Computed values

Na3MgCo2O6 in C2 by r2SCAN+U -> m_e* 6.60 m0
Rb₂KAlAs₂ in Ibam, #72 by r2SCAN+rVV10 -> m_e* 0.19 m0
LiAlVF6 in P-31c by r2SCAN+U -> m_e* 0.62 m0
lutetium oxyfluoride in P2₁/c, #14 by DFT (r2SCAN) -> m_e* 0.48 m0
CaCdFeF₆ in P4₂nm, #102 by r2SCAN+U -> m_e* 0.56 m0
Ba₆Ca₆Mg(CO₃)₁₃ in R3, #146 by DFT (r2SCAN) -> m_e* 2.80 m0
SrAg₂Te₂ in I4/mmm, #139 by DFT (PBEsol) -> m_e* 0.20 m0
Ag₃Cl₄F in Cc, #9 by r2SCAN+rVV10 -> m_e* 8.30 m0